Simulation summary

According to r2SCAN meta-GGA, strontium hexafluorozirconate (SrZrF₆) [Cmme] has a mean Bader effective charge QB of Sr of 1.76 e, a mean Bader effective charge QB of Zr of 2.90 e and a mean Bader effective charge QB of F of -0.78 e.